Calculated properties

* Rb2PaPu2Se6 (rubidium protactinium plutonium selenide) (space group C2/m, No. 12): r2SCAN+rVV10 conduction-band effective mass 24.00 m0
* Ba4BiAsO (space group I4mm, No. 107), valence-band holes: r2SCAN + spin-orbit coupling (remark: The undoped crystal's own electrons and holes change the coefficient by 10 μV/K or more up to 10¹⁸ per cm³ at 600 K and up to 10¹⁹ at 900 K, and the second set's often at heavier doping and lower temperature too. Those values hang on the gap, and on giving electrons and holes the same relaxation time. r2SCAN usually makes a gap too narrow. HSE06 gives these bands a gap of 0.70 eV) (PF/τ)_max (300 K) 3.0 ×10¹⁰ W/(m K² s), (PF/τ)_max (600 K) 7.3 ×10¹⁰ W/(m K² s), (PF/τ)_max (900 K) 11 ×10¹⁰ W/(m K² s)
* C3H5N3O2 (space group Pna21): HSE06 hybrid DFT calculated smallest direct gap 6.05 eV, calculated Eg (with SOC) 5.85 eV
* SrRuSbO6 (space group P312, No. 149): r2SCAN meta-GGA modulus of rigidity 47.0 GPa, Young's modulus E 122 GPa, Poisson's ratio (μ) 0.30, calculated density 5.27 g/cm^3, modulus of hydrostatic compression 92.9 GPa, universal anisotropic index 0.99
* bilayer SrPSe3: r2SCAN+rVV10 (remark: this method failed a lab check: work of separation) reversible work of separation per unit interface area 0.227 J/m^2
* Mg2Zn3S2Te3 (space group Imm2): r2SCAN meta-GGA calculated density 4.368 g/cm^3, average nearest-neighbour interatomic distance 2.488 angstrom, cell length a 4.186 angstrom, lattice constant b 21.44 angstrom, c 5.860 angstrom, average distance from Zn to its 4 nearest neighbors 2.526 angstrom
* Sc-Zr-Ni compound Sc4ZrNi5 (space group P4/mmm, No. 123): r2SCAN meta-GGA principal EFG component Vzz at the Zr site 0.91 ×10²¹ V/m², EFG asymmetry parameter η at the Zr site 0.00, unsigned quadrupole coupling constant (QCC) of Zr 3.88 MHz, frequency of the uppermost Zr NQR line 1.17 MHz
* kesterite Ag2ZnSnTe4, biaxial ε∥ = +0.75%, (001) plane: DFT (PBEsol) lowest zone-centre optic mode frequency (negative when imaginary) 30.14 cm-1
* In2GaAlSb3As (space group P1, No. 1), biaxial ε∥ = +2%, (001) plane: DFT (PBEsol) E_strained − E_unstrained 4.907 meV/atom, average in-plane stress (tensile positive) 1.298 GPa
* Ta-Co-Ga compound TaCo6Ga5 (space group Cmmm, No. 65): r2SCAN meta-GGA number of 5d electrons per tantalum atom in filled states 4.1, mean energy of the filled tantalum 5d states measured from the Fermi level -3.56 eV, number of 3d electrons per cobalt atom in filled states 7.9, mean energy of the filled cobalt 3d states measured from the Fermi level -2.26 eV, number of 4s electrons per gallium atom in filled states 1.1, mean energy of the filled gallium 4s states measured from the Fermi level -7.92 eV
* aluminium phosphide (space group P4_2/mnm, No. 136): r2SCAN meta-GGA elastic modulus c11 109 GPa, elastic modulus c12 67.5 GPa, elastic modulus c13 56.3 GPa, elastic modulus c33 172 GPa, elastic modulus c44 39.5 GPa, elastic modulus c66 32.5 GPa
* BiZrO4 (bismuth zirconium oxide) (space group P-1, No. 2): r2SCAN meta-GGA (remark: without LO-TO splitting) highest phonon wavenumber at q = 0 (without LO–TO splitting) 720 cm-1